Computed values

At the TM level, tetragonal SrBe2PAs (#107) shows a unit cell volume of 172.0 Å³ and a number of atoms in the cell of 10.
At the SevenNet-l3i5 (machine-learned potential) level, monoclinic Cd2Mg5Zn3Te10 (cadmium magnesium zinc telluride) (#6) shows a volume of the conventional unit cell (20 atoms) of 668.8 Å³.
According to r2SCAN+rVV10, cubic Ag3InTiTe4 (silver indium titanium telluride) (#215) has a unit cell volume (9 atoms) of 291.2 Å³.
At the HSE06 level, wurtz-stannite AgCd2GaSe4 (#31) shows a cell volume (16 atoms) of 433.5 Å³ and a volume per atom of 27.10 Å³.
At the HSE06 level, cubic AlTe (aluminum telluride) (#225) shows a volume of the unit cell of 196.1 Å³ and a number of formula units Z of 4.
According to LDA, orthorhombic CoNi3Si8 (cobalt nickel silicide) (#74) has a unit cell volume of 601.2 Å³ and a number of atoms in the cell of 48.
At the SevenNet-0 (machine-learned potential) level, InScO3 (P63/mmc) shows a volume of the unit cell of 132.3 Å³, a number of formula units Z of 2 and a volume per atom of 13.23 Å³.
According to r²SCAN, PtBe2B2 (Aea2) has a volume of the unit cell (20 atoms) of 178.2 Å³.
According to r²SCAN, Ca2CuN2 (I4/mmm) has a cell volume of 154.0 Å³ and a number of formula units Z of 2.
According to HSE06, rhombohedral Ti2SiN (#166) has a conventional cell volume (hexagonal axes) of 147.9 Å³, a number of formula units Z of 3 and a volume per atom of 12.33 Å³.
At the PBE+D3(BJ) level, monoclinic Bi2Sc4SeTe8 (#8) shows a unit-cell volume (Z = 2) of 896.7 Å³.
At the HISS level, monoclinic Pd3PtSi8 (palladium platinum silicide) (#12) shows a volume of the unit cell (Z = 2) of 372.6 Å³.
At the r²SCAN level, cubic Mg7Ti intermetallic (#225) shows a cell volume (Z = 4) of 697.6 Å³ and a volume per atom of 21.80 Å³.
According to r²SCAN, monoclinic Rb2Po2O5 (#14) has a conventional cell volume (18 atoms) of 343.8 Å³.
At the r2SCAN+rVV10 level, tetragonal AgAlSnSe4 (silver aluminum tin selenide) (#82) shows a volume of the conventional unit cell of 373.8 Å³ and a number of atoms in the cell of 14.
According to GFN1-xTB (tight binding), orthorhombic GeSi7 (#25) has a unit cell volume of 178.2 Å³, a number of atoms in the cell of 8 and a volume per atom of 22.27 Å³.
According to PBEsol, hexagonal Zr4GaZnC2 (zirconium gallium zinc carbide) (#187) has a unit-cell volume (8 atoms) of 132.8 Å³.
At the PET-MAD-S 1.6 (machine-learned potential) level, cubic Ga4P3N (#215) shows a cell volume (8 atoms) of 141.8 Å³ and a volume per atom of 17.72 Å³.
According to r²SCAN, orthorhombic ZnSi (zinc silicide) (#62) has a unit cell volume (8 atoms) of 133.6 Å³.
At the WC level, tetragonal ScGaN2 (scandium gallium nitride) (#123) shows a unit cell volume (4 atoms) of 41.94 Å³.
At the r²SCAN level, tetragonal RbMn2CuSb2 (rubidium manganese copper antimonide) (#129) shows a unit cell volume (Z = 2) of 308.3 Å³ and a volume per atom of 25.69 Å³.
At the PBE level, hexagonal BaMn6Ni3P5 (barium manganese nickel phosphide) (#194) shows a unit cell volume of 405.6 Å³ and a number of formula units Z of 2.
According to optB88-vdW, rhombohedral KNbO3 (#160) has a cell volume V (hexagonal axes) of 199.4 Å³, a number of formula units Z of 3 and a volume per atom of 13.29 Å³.
According to r²SCAN, tetragonal Sn2GeC (#115) has a cell volume V (4 atoms) of 87.56 Å³.
At the PET-OMat-S (machine-learned potential) level, monoclinic ZnAlAsS (#8) shows a cell volume of 175.6 Å³ and a number of formula units Z of 2.
According to PBEsol, rhombohedral CdIn4P4Se (#160) has a cell volume V (hexagonal axes, 30 atoms) of 777.6 Å³.
According to HISS, Au3Cu (Pm-3m) has a unit cell volume of 64.98 Å³ and a number of formula units Z of 1.
At the r2SCAN+rVV10 level, trigonal Cu2AlSi2 (copper aluminum silicide) (#164) shows a unit cell volume of 72.25 Å³ and a number of formula units Z of 1.
According to PBEsol, trigonal GaAlNSb (#156) has a unit cell volume (Z = 1) of 71.65 Å³.
According to SevenNet-0 (machine-learned potential), tetragonal CaRuO4 (calcium ruthenium oxide) (#88) has a unit cell volume (Z = 4) of 322.6 Å³.
According to r²SCAN, tetragonal NbPt intermetallic (#129) has a volume of the unit cell (Z = 2) of 67.31 Å³ and a volume per atom of 16.83 Å³.
According to r²SCAN, monoclinic Ta2CoP (tantalum cobalt phosphide) (#11) has a unit cell volume of 113.8 Å³ and a number of formula units Z of 2.